Simulation summary

SevenNet-0 (machine-learned potential) gives ReB3 [R-3m] (remark: doubtful: it relaxed to a cell whose proportions differ from the given one's by over 8%) a cell volume V (hexagonal axes) of 235.7 Å³ and a number of atoms in the cell of 24.

GGA-PBE predicts that BaScAlB2O7 [R3] has a cell volume V (hexagonal axes, 36 atoms) of 593.4 Å³.